Calculated properties

| Formula | Symmetry | Functional | Remark | Result |
|---|---|---|---|---|
| FeCaN3 | No. 63 | r2SCAN | has imaginary modes | most negative vibrational frequency of the lattice -165 1/cm |
| Ca2MnO3Cl | P4/nmm | HSE06 | - | computed monolayer energy gap 2.98 eV |